Calculated properties

PBEsol predicts that YBiO2Br2 (space group Pmma) has a unit-cell volume of 248.2 Å³ and a number of formula units Z of 2.

r²SCAN gives triclinic Cs₂Al₂O₉As₂ (space group #2) a conventional cell volume (Z = 1) of 266.2 Å³.

r²SCAN predicts that EuAg3Ga (space group I4mm) has a unit cell volume of 216.2 Å³, a number of atoms in the cell of 10 and a volume per atom of 21.62 Å³.

PBE predicts that zinc-blende AlN has a unit cell volume (Z = 4) of 85.17 Å³.

r²SCAN predicts that trigonal ordered Al₀.₈₇₅In₀.₁₂₅P (space group #164) has a conventional cell volume of 266.0 Å³, a number of atoms in the cell of 16 and a volume per atom of 16.62 Å³.

HISS gives Mg4Mn4Si3Ge (space group I4mm) (remark: not the ground state; doubtful) a volume of the conventional unit cell of 445.0 Å³, a number of formula units Z of 2 and a volume per atom of 18.54 Å³.

r²SCAN predicts that Ga3Al2P5 (space group Cmc21) has a unit cell volume of 815.2 Å³ and a number of formula units Z of 4.

r²SCAN predicts that orthorhombic Ga₂ScN₃ (space group #44) has a cell volume (12 atoms) of 148.3 Å³ and a volume per atom of 12.36 Å³.